Calculations on Cs2Rb3F5 (space group C2/m) with r²SCAN yield a Cs 5p electron count per atom (filled states) of 5.9, a centroid of the occupied Cs 5p PDOS (E_VBM = 0) of -5.27 eV, a Rb 4p electron count per atom (filled states) of 6.0, a centroid of the occupied Rb 4p PDOS (E_VBM = 0) of -7.65 eV, a F 2p electron count per atom (filled states) of 5.9 and a centroid of the occupied F 2p PDOS (E_VBM = 0) of -0.38 eV.
With r2SCAN+rVV10, we obtain for C12H12Cl2N2Pt (space group C2/c) a N 2p electron count per atom (filled states) of 3.4, a centroid of the occupied N 2p PDOS (E_VBM = 0) of -5.68 eV, a H 1s electron count per atom (filled states) of 0.7, a centroid of the occupied H 1s PDOS (E_VBM = 0) of -5.59 eV, a Pt 5d electron count per atom (filled states) of 8.5 and a centroid of the occupied Pt 5d PDOS (E_VBM = 0) of -1.58 eV.
With r²SCAN, we obtain for Ca2Pd4AuSn3 (space group P-4m2) a Sn 5p electron count per atom (filled states) of 3.0 and an E_F-referenced center of mass of the occupied Sn 5p partial DOS of -3.01 eV.
Calculations on RbAuPuS3 (space group Cmcm) with r2SCAN+rVV10 yield a Rb 4p electron count per atom (filled states) of 6.0, a centroid of the occupied Rb 4p PDOS (E_VBM = 0) of -10.78 eV, an Au 5d electron count per atom (filled states) of 9.5, a centroid of the occupied Au 5d PDOS (E_VBM = 0) of -3.89 eV, a Pu 6d electron count per atom (filled states) of 2.5 and a Pu 5f electron count per atom (filled states) of 5.1.
With r²SCAN, we obtain for Sc4SbPSe2 (space group P2/m) a Sc 3d electron count per atom (filled states) of 1.9, an E_F-referenced center of mass of the occupied Sc 3d partial DOS of -3.07 eV, a Sb 5s electron count per atom (filled states) of 1.5, an E_F-referenced center of mass of the occupied Sb 5s partial DOS of -10.05 eV, a Sb 5p electron count per atom (filled states) of 4.0 and an E_F-referenced center of mass of the occupied Sb 5p partial DOS of -3.06 eV.
Calculations on anti-ThCr2Si2-type Er2BiO2 with r²SCAN yield an Er 5d electron count per atom (filled states) of 1.4, an E_F-referenced center of mass of the occupied Er 5d partial DOS of -4.75 eV, a Bi 6s electron count per atom (filled states) of 1.8, an E_F-referenced center of mass of the occupied Bi 6s partial DOS of -10.76 eV, a Bi 6p electron count per atom (filled states) of 3.7 and an E_F-referenced center of mass of the occupied Bi 6p partial DOS of -2.14 eV.
Calculations on PdTiTeO6 (space group P-31c) with r²SCAN yield a Pd 4d electron count per atom (filled states) of 8.4, a centroid of the occupied Pd 4d PDOS (E_VBM = 0) of -1.87 eV, a Ti 3d electron count per atom (filled states) of 1.9, a centroid of the occupied Ti 3d PDOS (E_VBM = 0) of -3.88 eV, a Te 5s electron count per atom (filled states) of 0.7 and a centroid of the occupied Te 5s PDOS (E_VBM = 0) of -10.07 eV.
With r²SCAN, we obtain for NiIrZn (space group C2/m) a Ni 3d electron count per atom (filled states) of 8.9, an E_F-referenced center of mass of the occupied Ni 3d partial DOS of -1.77 eV, an Ir 5d electron count per atom (filled states) of 8.2, an E_F-referenced center of mass of the occupied Ir 5d partial DOS of -3.38 eV, a Zn 3d electron count per atom (filled states) of 10 and an E_F-referenced center of mass of the occupied Zn 3d partial DOS of -7.57 eV.
With r²SCAN, we obtain for AgGaAl (space group C2/m) an Al 3p electron count per atom (filled states) of 2.3 and an E_F-referenced center of mass of the occupied Al 3p partial DOS of -4.18 eV.
With r2SCAN+rVV10, we obtain for C16H16N2O2S2 (space group C2/c) a C 2p electron count per atom (filled states) of 2.8, a centroid of the occupied C 2p PDOS (E_VBM = 0) of -4.56 eV, a H 1s electron count per atom (filled states) of 0.7, a centroid of the occupied H 1s PDOS (E_VBM = 0) of -5.25 eV, an O 2p electron count per atom (filled states) of 4.6 and a centroid of the occupied O 2p PDOS (E_VBM = 0) of -3.14 eV.
Calculations on SrZn3 (space group Pnma) with r²SCAN yield a Zn 3d electron count per atom (filled states) of 10 and an E_F-referenced center of mass of the occupied Zn 3d partial DOS of -7.42 eV.
Calculations on HfZr2AgN (space group P4/mmm) with r²SCAN yield a N 2p electron count per atom (filled states) of 4.1 and an E_F-referenced center of mass of the occupied N 2p partial DOS of -5.31 eV.
Calculations on VMn2Rh3 (space group Pmmm) with r²SCAN yield a V 3d electron count per atom (filled states) of 3.7, an E_F-referenced center of mass of the occupied V 3d partial DOS of -2.32 eV, a Mn 3d electron count per atom (filled states) of 5.5, an E_F-referenced center of mass of the occupied Mn 3d partial DOS of -3.04 eV, a Rh 4d electron count per atom (filled states) of 8.4 and an E_F-referenced center of mass of the occupied Rh 4d partial DOS of -2.90 eV.
Calculations on TaNb2Si6 (space group C222) with r²SCAN yield a Ta 5d electron count per atom (filled states) of 4.4, an E_F-referenced center of mass of the occupied Ta 5d partial DOS of -3.03 eV, a Nb 4d electron count per atom (filled states) of 4.6, an E_F-referenced center of mass of the occupied Nb 4d partial DOS of -2.96 eV, a Si 3p electron count per atom (filled states) of 2.7 and an E_F-referenced center of mass of the occupied Si 3p partial DOS of -4.35 eV.
Calculations on KUPuCl6 (space group P-31c) with r2SCAN+U yield a Pu 6d electron count per atom (filled states) of 0.9, a centroid of the occupied Pu 6d PDOS (E_VBM = 0) of -5.86 eV, a Pu 5f electron count per atom (filled states) of 5.9, a centroid of the occupied Pu 5f PDOS (E_VBM = 0) of -0.36 eV, a Cl 3p electron count per atom (filled states) of 5.4 and a centroid of the occupied Cl 3p PDOS (E_VBM = 0) of -5.56 eV.
With r²SCAN, we obtain for Ca3PdN (space group Pm-3m) a Pd 4d electron count per atom (filled states) of 9.7, an E_F-referenced center of mass of the occupied Pd 4d partial DOS of -2.47 eV, a N 2p electron count per atom (filled states) of 4.9 and an E_F-referenced center of mass of the occupied N 2p partial DOS of -2.15 eV.
With r²SCAN, we obtain for Sc8Fe2Pt (space group C2/m) a Sc 3d electron count per atom (filled states) of 1.9, an E_F-referenced center of mass of the occupied Sc 3d partial DOS of -1.46 eV, a Fe 3d electron count per atom (filled states) of 6.9, an E_F-referenced center of mass of the occupied Fe 3d partial DOS of -2.02 eV, a Pt 5d electron count per atom (filled states) of 9.0 and an E_F-referenced center of mass of the occupied Pt 5d partial DOS of -3.76 eV.
With r2SCAN+rVV10, we obtain for BaCu2Bi2 (space group P4/nmm) a Bi 6p electron count per atom (filled states) of 4.1 and an E_F-referenced center of mass of the occupied Bi 6p partial DOS of -2.78 eV.
Calculations on CaMg3Al8 (space group P3m1) with r²SCAN yield an Al 3p electron count per atom (filled states) of 2.5 and an E_F-referenced center of mass of the occupied Al 3p partial DOS of -3.56 eV.
Calculations on CuFeS2 (space group I-42d) with r²SCAN yield a Cu 3d electron count per atom (filled states) of 9.7, a centroid of the occupied Cu 3d PDOS (E_VBM = 0) of -2.03 eV, a Fe 3d electron count per atom (filled states) of 6.2, a centroid of the occupied Fe 3d PDOS (E_VBM = 0) of -3.93 eV, a S 3p electron count per atom (filled states) of 4.9 and a centroid of the occupied S 3p PDOS (E_VBM = 0) of -3.83 eV.
Calculations on Ti3NbSn2 (space group Cmmm) with r²SCAN yield a Sn 5p electron count per atom (filled states) of 3.1 and an E_F-referenced center of mass of the occupied Sn 5p partial DOS of -3.20 eV.
With r2SCAN+rVV10, we obtain for C12H8CuN4S2 (space group C2/c) a H 1s electron count per atom (filled states) of 0.7, a centroid of the occupied H 1s PDOS (E_VBM = 0) of -6.25 eV, a S 3p electron count per atom (filled states) of 4.3 and a centroid of the occupied S 3p PDOS (E_VBM = 0) of -1.71 eV.
Calculations on La8AgGa2 (space group C2/m) with r²SCAN yield a La 5d electron count per atom (filled states) of 2.3, an E_F-referenced center of mass of the occupied La 5d partial DOS of -1.18 eV, a La 4f electron count per atom (filled states) of 0.1, an E_F-referenced center of mass of the occupied La 4f partial DOS of -0.82 eV, an Ag 4d electron count per atom (filled states) of 9.7 and an E_F-referenced center of mass of the occupied Ag 4d partial DOS of -5.37 eV.
Calculations on Rb2Y2PaTe6 (space group C2/m) with r2SCAN+rVV10 yield a Te 5s electron count per atom (filled states) of 1.7, a centroid of the occupied Te 5s PDOS (E_VBM = 0) of -10.81 eV, a Te 5p electron count per atom (filled states) of 4.7 and a centroid of the occupied Te 5p PDOS (E_VBM = 0) of -2.42 eV.
With r2SCAN+U, we obtain for Li3Ni(CO3)(PO4) (space group P21/m) an O 2p electron count per atom (filled states) of 5.0 and a centroid of the occupied O 2p PDOS (E_VBM = 0) of -3.25 eV.
Calculations on RbCeSn2Cl8 (space group C2/m) with r2SCAN+U yield a Rb 4p electron count per atom (filled states) of 6.0, a centroid of the occupied Rb 4p PDOS (E_VBM = 0) of -9.97 eV, a Ce 5d electron count per atom (filled states) of 1.5, a Ce 4f electron count per atom (filled states) of 1.2, a centroid of the occupied Ce 4f PDOS (E_VBM = 0) of -0.14 eV and a Sn 5s electron count per atom (filled states) of 1.9.
With r2SCAN+U, we obtain for 2H delafossite CuCrO2 a Cu 3d electron count per atom (filled states) of 9.6, a centroid of the occupied Cu 3d PDOS (E_VBM = 0) of -1.60 eV, a Cr 3d electron count per atom (filled states) of 4.1, a centroid of the occupied Cr 3d PDOS (E_VBM = 0) of -3.01 eV, an O 2p electron count per atom (filled states) of 5.1 and a centroid of the occupied O 2p PDOS (E_VBM = 0) of -4.90 eV.
With r²SCAN, we obtain for Ni3Ga2Al2 (space group R-3m) an Al 3p electron count per atom (filled states) of 2.3 and an E_F-referenced center of mass of the occupied Al 3p partial DOS of -4.66 eV.
Calculations on CuGaAl2 (space group P4/mmm) with r²SCAN yield a Cu 3d electron count per atom (filled states) of 9.7, an E_F-referenced center of mass of the occupied Cu 3d partial DOS of -4.10 eV, a Ga 4s electron count per atom (filled states) of 1.2, an E_F-referenced center of mass of the occupied Ga 4s partial DOS of -5.46 eV, a Ga 4p electron count per atom (filled states) of 2.0 and an E_F-referenced center of mass of the occupied Ga 4p partial DOS of -4.54 eV.
With r²SCAN, we obtain for NdCo3P2 (space group Pmmn) a Nd 5d electron count per atom (filled states) of 2.6, an E_F-referenced center of mass of the occupied Nd 5d partial DOS of -3.13 eV, a Co 3d electron count per atom (filled states) of 7.9, an E_F-referenced center of mass of the occupied Co 3d partial DOS of -2.08 eV, a P 3p electron count per atom (filled states) of 3.7 and an E_F-referenced center of mass of the occupied P 3p partial DOS of -4.83 eV.
With r²SCAN, we obtain for La3Pd7As4 (space group C2/m) an As 4s electron count per atom (filled states) of 1.5, an E_F-referenced center of mass of the occupied As 4s partial DOS of -11.39 eV, an As 4p electron count per atom (filled states) of 3.6 and an E_F-referenced center of mass of the occupied As 4p partial DOS of -3.42 eV.
Calculations on CdSiN2 (space group Pna2_1) with r²SCAN yield a Cd 4d electron count per atom (filled states) of 10, a centroid of the occupied Cd 4d PDOS (E_VBM = 0) of -7.55 eV, a Si 3p electron count per atom (filled states) of 1.2, a centroid of the occupied Si 3p PDOS (E_VBM = 0) of -5.00 eV, a N 2p electron count per atom (filled states) of 4.6 and a centroid of the occupied N 2p PDOS (E_VBM = 0) of -3.15 eV.